Computed values

Ag4OF3 (space group C2/m, #12) / r²SCAN / energy above the convex hull: 73 meV/atom / cohesive energy (E_coh): 2.96 eV atom⁻¹ / total DOS at the Fermi energy: 0.33 per eV per atom / bare Sommerfeld coefficient: 6.32 mJ/(mol K²) / mass per unit volume: 7.50 g/cm^3
YCu8Ga4 (space group I4/mmm) / r²SCAN / energy above the convex hull: 61 meV/atom / cohesive energy (E_coh): 3.78 eV atom⁻¹ / total DOS at the Fermi energy: 0.30 per eV per atom / bare Sommerfeld coefficient: 9.4 mJ/(mol K²) / mass per unit volume: 8.10 g/cm^3
Th3Cu4P4O2 (space group I4/mmm) / r²SCAN / energy above the convex hull: 59 meV/atom / cohesive energy (E_coh): 5.68 eV atom⁻¹ / total DOS at the Fermi energy: 0.20 per eV per atom / bare Sommerfeld coefficient: 6.2 mJ/(mol K²) / mass per unit volume: 8.78 g/cm^3 / DFT+SOC formation energy: -1.628 eV atom⁻¹
Sr2Zn7 (space group R-3m, #166) / r²SCAN / energy above the convex hull: 46 meV/atom / cohesive energy (E_coh): 1.75 eV atom⁻¹ / total DOS at the Fermi energy: 0.40 per eV per atom / bare Sommerfeld coefficient: 8.55 mJ/(mol K²) / mass per unit volume: 5.98 g/cm^3